Cu3ScO6 [C2/m]
functional: r2SCAN meta-GGA
remark: the crystal is unstable
energy given off on taking up solid Mg: 8.50 eV per Mg atom